PdCu5Al2 [Pbam] by DFT (r2SCAN) => unscreened plasma frequency 6.92 eV, √⟨v_F²⟩ 8.33 ×10⁵ m/s, ρλ 9.00 ×10⁻¹⁶ Ω m², min. plasma freq. 6.58 eV, largest principal plasma frequency 7.18 eV, resistivity scaling figure of merit ρλ for the best axis 8.58 ×10⁻¹⁶ Ω m²
ScRhSb2 [P-3m1] by DFT (r2SCAN) => unscreened plasma frequency 3.26 eV, √⟨v_F²⟩ 4.72 ×10⁵ m/s, ρλ 25.4 ×10⁻¹⁶ Ω m², min. plasma freq. 3.24 eV, largest principal plasma frequency 3.28 eV, resistivity scaling figure of merit ρλ for the best axis 23.3 ×10⁻¹⁶ Ω m²
Ag2Au3Ge [Cmmm] by DFT (r2SCAN) => unscreened plasma frequency 6.98 eV, √⟨v_F²⟩ 10.8 ×10⁵ m/s, ρλ 11.5 ×10⁻¹⁶ Ω m², min. plasma freq. 6.40 eV, largest principal plasma frequency 7.42 eV, resistivity scaling figure of merit ρλ for the best axis 9.99 ×10⁻¹⁶ Ω m²
CaLa2GaN [P4/mmm] by r2SCAN+rVV10 => unscreened plasma frequency 1.96 eV, √⟨v_F²⟩ 3.40 ×10⁵ m/s, ρλ 46.7 ×10⁻¹⁶ Ω m², min. plasma freq. 1.89 eV, largest principal plasma frequency 1.99 eV, resistivity scaling figure of merit ρλ for the best axis 45.5 ×10⁻¹⁶ Ω m²
ZrNb2Si2 [P4/mbm] by DFT (r2SCAN) => unscreened plasma frequency 2.71 eV, √⟨v_F²⟩ 4.31 ×10⁵ m/s, ρλ 30.7 ×10⁻¹⁶ Ω m², min. plasma freq. 2.49 eV, largest principal plasma frequency 3.09 eV, resistivity scaling figure of merit ρλ for the best axis 23.9 ×10⁻¹⁶ Ω m²
Y3TaPt12 [P4/mmm] by DFT (r2SCAN) => unscreened plasma frequency 3.40 eV, √⟨v_F²⟩ 4.23 ×10⁵ m/s, ρλ 20.8 ×10⁻¹⁶ Ω m², min. plasma freq. 3.37 eV, largest principal plasma frequency 3.42 eV, resistivity scaling figure of merit ρλ for the best axis 20.3 ×10⁻¹⁶ Ω m²
Ba2Fe5Ge4 [P-1] by DFT (r2SCAN) => unscreened plasma frequency 1.16 eV, √⟨v_F²⟩ 1.82 ×10⁵ m/s, ρλ 71.8 ×10⁻¹⁶ Ω m², min. plasma freq. 0.75 eV, largest principal plasma frequency 1.46 eV, resistivity scaling figure of merit ρλ for the best axis 48.4 ×10⁻¹⁶ Ω m²
YAu3Ga [Pnma] by DFT (r2SCAN) => unscreened plasma frequency 4.20 eV, √⟨v_F²⟩ 5.89 ×10⁵ m/s, ρλ 17.5 ×10⁻¹⁶ Ω m², min. plasma freq. 3.82 eV, largest principal plasma frequency 4.55 eV, resistivity scaling figure of merit ρλ for the best axis 14.8 ×10⁻¹⁶ Ω m²
MnTa2NbS8 [Pmm2] by r2SCAN+rVV10 => unscreened plasma frequency 1.74 eV, √⟨v_F²⟩ 2.29 ×10⁵ m/s, ρλ 40.7 ×10⁻¹⁶ Ω m², min. plasma freq. 0.35 eV, largest principal plasma frequency 2.48 eV, resistivity scaling figure of merit ρλ for the best axis 20.0 ×10⁻¹⁶ Ω m²
Sr4Pt3Si [Pmm2] by DFT (r2SCAN) => unscreened plasma frequency 2.95 eV, √⟨v_F²⟩ 5.02 ×10⁵ m/s, ρλ 32.0 ×10⁻¹⁶ Ω m², min. plasma freq. 1.30 eV, largest principal plasma frequency 4.27 eV, resistivity scaling figure of merit ρλ for the best axis 16.0 ×10⁻¹⁶ Ω m²
NbAl [P2_1/m] by DFT (r2SCAN) => unscreened plasma frequency 4.42 eV, √⟨v_F²⟩ 4.98 ×10⁵ m/s, ρλ 13.5 ×10⁻¹⁶ Ω m², min. plasma freq. 3.58 eV, largest principal plasma frequency 5.05 eV, resistivity scaling figure of merit ρλ for the best axis 11.3 ×10⁻¹⁶ Ω m²
YRuCuSi2 [I-4m2] by DFT (r2SCAN) => unscreened plasma frequency 3.71 eV, √⟨v_F²⟩ 4.48 ×10⁵ m/s, ρλ 17.3 ×10⁻¹⁶ Ω m², min. plasma freq. 3.57 eV, largest principal plasma frequency 3.99 eV, resistivity scaling figure of merit ρλ for the best axis 16.9 ×10⁻¹⁶ Ω m²
CaLa3Co8P8 [P4/mmm] by DFT (r2SCAN) => unscreened plasma frequency 3.46 eV, √⟨v_F²⟩ 3.71 ×10⁵ m/s, ρλ 16.3 ×10⁻¹⁶ Ω m², min. plasma freq. 2.50 eV, largest principal plasma frequency 3.85 eV, resistivity scaling figure of merit ρλ for the best axis 13.7 ×10⁻¹⁶ Ω m²
K8SrTe6 [I-42m] by r2SCAN+rVV10 => unscreened plasma frequency 2.23 eV, √⟨v_F²⟩ 4.21 ×10⁵ m/s, ρλ 112 ×10⁻¹⁶ Ω m², min. plasma freq. 0.34 eV, largest principal plasma frequency 3.83 eV, resistivity scaling figure of merit ρλ for the best axis 48.1 ×10⁻¹⁶ Ω m²
Hf2In2C [R-3m] by DFT (r2SCAN) => unscreened plasma frequency 4.90 eV, √⟨v_F²⟩ 7.37 ×10⁵ m/s, ρλ 15.4 ×10⁻¹⁶ Ω m², min. plasma freq. 2.37 eV, largest principal plasma frequency 5.76 eV, resistivity scaling figure of merit ρλ for the best axis 11.2 ×10⁻¹⁶ Ω m²
NaMnFeS3 [P2_1/m] by DFT (r2SCAN) => unscreened plasma frequency 1.53 eV, √⟨v_F²⟩ 3.06 ×10⁵ m/s, ρλ 64.7 ×10⁻¹⁶ Ω m², min. plasma freq. 0.24 eV, largest principal plasma frequency 2.57 eV, resistivity scaling figure of merit ρλ for the best axis 23.0 ×10⁻¹⁶ Ω m²